| Compound | Space group | Method | Result |
|---|---|---|---|
| Bi₄As₂Se₃ | P3̄m1 | G0W0 from HSE06 with spin-orbit coupling | signed inversion gap at the G0W0 level (negative when bands are inverted) 0.06 eV; G₀W₀ margin of the topological class 0.06 eV; lasting inversion energy E_inv at the G_0W_0 level 0.06 eV |
| ordered In₀.₅Ga₀.₅N | I4̄2d | G0W0 from HSE06 with spin-orbit coupling | signed inversion gap at the G0W0 level (negative when bands are inverted) 1.91 eV; G₀W₀ margin of the topological class 1.91 eV |